Calculated properties

We ran HSE06 on Nb3TeI7 (P6_3mc) and found that its calculated minimum direct band gap is 1.23 eV, its calculated Eg (with SOC) is 1.12 eV and its calculated lowest direct bandgap including spin-orbit interaction is 1.12 eV. When La2PdS3 (C2/c) is calculated with r2SCAN+rVV10 (remark: elastically unstable), the elastic constant C11 is 87.7 GPa, the elastic constant C12 is 40.4 GPa, the elastic constant C13 is 69.0 GPa, the elastic constant C22 is 97.9 GPa, the elastic constant C23 is 58.6 GPa and the elastic constant C33 is 128 GPa. We ran r2SCAN + spin-orbit coupling on Na2TiGeS5 (Cmc2_1) and found that its r2SCAN Eg w/ SOC is 1.39 eV. We ran r2SCAN on Sc12Co6Bi (Im-3) and found that its average atomic basin volume of scandium from Bader analysis is 13.8 Å³, its average atomic basin volume of cobalt from Bader analysis is 24.1 Å³ and its average atomic basin volume of bismuth from Bader analysis is 42.7 Å³. When Ba2ZrO4 (Pbam) is calculated with r2SCAN (remark: has imaginary modes), the largest imaginary phonon frequency is -59 cm^-1 and the maximum phonon frequency is 612 cm^-1. When Ag2Al3 (P-1) is calculated with r2SCAN, the ΔEf is 0.02 eV atom⁻¹. When Nb2AgRuIr2Cu2 (Pmmm) (periodic 2/2 multilayer) is calculated with r2SCAN, the mean atomic volume is 14.7 A^3/atom. When MnV2O5 (Cmcm) is calculated with r2SCAN+U, the elastic constant C44 is 71.4 GPa, the elastic constant C55 is 71.6 GPa and the elastic constant C66 is 40.7 GPa. When CuTcO4 (Cmcm) is calculated with r2SCAN, the total magnetic moment per atom is 0.00 μ_B/atom. When Fm-3m MgSe(100) on P-4m2 InGaP2(100) [zincblende (110)] is calculated with r2SCAN+rVV10 with HSE06 band edges, the VBO (film relative to the substrate) is -0.899 eV and the CBO (film relative to the substrate) is -0.143 eV. When YAsO3 (R3m) is calculated with r2SCAN shifted to the HSE06 gap, the direct optical absorption onset E_onset at 1 μm⁻¹ is 5.72 eV, the calculated absorption threshold measured from the band-gap energy is 0.17 eV, the direct optical absorption onset E_onset at 10 μm⁻¹ is 5.77 eV, the optical absorption coefficient for vertical transitions at a wavelength of 589 nm is 0.00 per μm and the limiting efficiency of a 0.5-micrometre-thick solar cell based on the direct absorption spectrum is 0.0 %. We ran r2SCAN on Zr4Co2In3Sn2 (P2/m) and found that its mean Bader charge on zirconium atoms is 1.30 e, its mean Bader charge on cobalt atoms is -1.17 e, its mean Bader charge on indium atoms is -0.47 e and its mean Bader charge on tin atoms is -0.72 e. When MgFeCu2 (P4/nmm) is calculated with r2SCAN, the mean atomic volume is 13.4 A^3/atom. We ran r2SCAN on Pt2Ga2Al (P-3m1) and found that its g(EF) is 0.18 per eV per atom. We ran r2SCAN+rVV10 on La4P2SeBr (P2/m) and found that its worst-axis resistivity scaling figure of merit ρ0 × λ is 39.9 ×10⁻¹⁶ Ω m². When LiCuF6 (C2/c) is calculated with r2SCAN, the distance to the convex hull is 122 meV/atom, the E_coh per atom is 2.88 eV atom⁻¹ and the theoretical density is 3.22 g/cm^3. We ran r2SCAN on AgTa3S6 (P63/mcm) and found that its worst-axis resistivity scaling figure of merit ρ0 × λ is 223 ×10⁻¹⁶ Ω m². We ran HSE06 on lanthanum formate (R3m) and found that its calculated minimum direct band gap is 6.14 eV. When Y3InSe6 (Cmc21) is calculated with r2SCAN+rVV10, the theoretical density is 5.34 g/cm^3, the decomposition energy ΔEd (compound minus competing phases) is 17 meV/atom and the E_coh per atom is 4.98 eV atom⁻¹. When Pr4B4O11F2 (C2/c) is calculated with r2SCAN, the shear modulus G is 71.4 GPa, the Young's modulus is 185 GPa, the Poisson's ratio σ is 0.29, the theoretical density is 5.84 g/cm^3, the hydrostatic bulk modulus is 148 GPa and the universal anisotropy factor AU is 0.14. We ran r2SCAN+U on Ca2NiPtO6 (P2_1/c) and found that its rms atomic displacement of calcium per Cartesian direction at 0 K is 0.049 Å, its rms atomic displacement of nickel per Cartesian direction at 0 K is 0.039 Å, its rms atomic displacement of platinum per Cartesian direction at 0 K is 0.027 Å and its rms atomic displacement of oxygen per Cartesian direction at 0 K is 0.058 Å. We ran r2SCAN+U shifted to the HSE06 gap on Li2FeF5 (Cmcm) and found that its direct optical absorption onset E_onset at 1 μm⁻¹ is 5.28 eV, its calculated absorption threshold measured from the band-gap energy is 0.19 eV, its direct optical absorption onset E_onset at 10 μm⁻¹ is 5.98 eV, its optical absorption coefficient for vertical transitions at a wavelength of 589 nm is 0.00 per μm and its limiting efficiency of a 0.5-micrometre-thick solar cell based on the direct absorption spectrum is 0.0 %. We ran r2SCAN on CaGd2O4 (Fd-3m) and found that its EFG asymmetry parameter η at the O site is 0.90, its size of the O NMR quadrupolar coupling CQ is 0.011 MHz and its position of the highest-frequency peak in the oxygen NQR spectrum is 0.003 MHz. When Na3LaU2Se6 (C2/m) is calculated with r2SCAN+rVV10, the mean atomic volume is 27.1 A^3/atom.